First-principles data

Formula & Symmetry & Case & Functional & Remark & Result \\
\hline
ordered CaMg$_{0.5}$Zn$_{1.5}$ & R-3m & cadmium-for-zinc substitution (CdZn), on 1 of 12 sublattice sites & MGGAC & - & average DOS within approximately ±0.4 eV of the Fermi level 0.536 states/eV per atom \\
ordered ReO3-type FeZrF$_{6}$ & - & neutral iron-site vacancy (VFe), 32-atom supercell & r²SCAN+rVV10 & doubtful: the run may have ended in a false, metastable or unconverged electronic or spin state & average DOS within approximately ±0.4 eV of the Fermi level 0.277 states/eV per atom \\
C2 Ge2 Si3 Sn1 & P3m1 & neutral silicon-site vacancy (VSi) (site 6 of 6), 48-atom supercell & DFT (PBEsol) & - & average DOS within approximately ±0.4 eV of the Fermi level 0.148 states/eV per atom \\
C4 Cr3 Mo2 Nb2 V1 & I4mm & - & DFT (r2SCAN) & - & average DOS within approximately ±0.4 eV of the Fermi level 0.611 states/eV per atom; highest zone-center phonon frequency of the computed cell 699.6 cm-1; E$_{mix}$ (ref. NbMoCr$_{2}$C$_{2}$ and NbMoV$_{2}$C$_{2}$, both P4mm) -14.69 meV per atom \\
Ca1 Co1 Mo1 O6 Sr1 & P4$_{2}$/m & - & DFT (PBEsol) & - & average DOS within approximately ±0.4 eV of the Fermi level 0.362 states/eV per atom; maximum atom-resolved spin moment 2.572 μB; energy relative to the I-4 ordering 6.112 meV per atom \\
Co1 Fe1 Sb2 Ti2 & P-4m2 & niobium-for-titanium substitution (NbTi), on 1 of 8 sublattice sites & DFT (r2SCAN) & - & average DOS within approximately ±0.4 eV of the Fermi level 0.309 states/eV per atom; degree of spin polarisation around E$_{F}$ -75.79 %; net spin magnetisation per cell 3 μB; maximum atom-resolved spin moment 1.887 μB \\
U2CuAuSn2 & P-6m2 & 1 + 1 superlattice & rVV10 & - & average DOS within approximately ±0.4 eV of the Fermi level 1.316 states/eV per atom; degree of spin polarisation around E$_{F}$ 37.58 %; maximum atom-resolved spin moment 1.976 μB \\
Hf2 S4 Se2 Ta1 & P-3m1 & tellurium-for-sulfur substitution (TeS) (site 1 of 2), with 25% tellurium & r²SCAN+rVV10 & - & average DOS within approximately ±0.4 eV of the Fermi level 0.329 states/eV per atom \\
Ge2SbSe3 & P-1 & - & TM & - & average DOS within approximately ±0.4 eV of the Fermi level 0.231 states/eV per atom \\
Pt4PdAu & P4/mmm & - & rSCAN & - & average DOS within approximately ±0.4 eV of the Fermi level 1.261 states/eV per atom \\
Au1 Ca1 O6 Pt2 & C2/m & fluorine-for-oxygen substitution (FO) (3-fold site), on 1 of 18 sublattice sites & mBEEF & - & average DOS within approximately ±0.4 eV of the Fermi level 0.264 states/eV per atom \\
Cu1 Mg7 O8 & R-3m & P = 15 GPa & DFT (PBEsol) & - & average DOS within approximately ±0.4 eV of the Fermi level 0.164 states/eV per atom; degree of spin polarisation around E$_{F}$ -93.51 %; maximum atom-resolved spin moment 0.617 μB \\
Hf3 Se5 Sn1 Te3 & P3m1 & - & MS2 & - & average DOS within approximately ±0.4 eV of the Fermi level 0.218 states/eV per atom \\
Mg1 Mn1 Si1 & P4/nmm & neutral silicon-site vacancy (VSi), 24-atom supercell & DFT (PBEsol) & - & average DOS within approximately ±0.4 eV of the Fermi level 0.591 states/eV per atom; degree of spin polarisation around E$_{F}$ -14.86 %; net spin magnetisation per cell 15.85 μB; maximum atom-resolved spin moment 2.354 μB \\
Al5 Ca1 Rh1 & P4/mmm & zirconium-for-calcium substitution (ZrCa), on 1 of 4 sublattice sites & WC & - & average DOS within approximately ±0.4 eV of the Fermi level 0.298 states/eV per atom \\
CaPt3PdB & P6/mmm & Sr substituting for Ca (18-fold site), 25% Sr & DFT (PBEsol) & - & average DOS within approximately ±0.4 eV of the Fermi level 0.471 states/eV per atom \\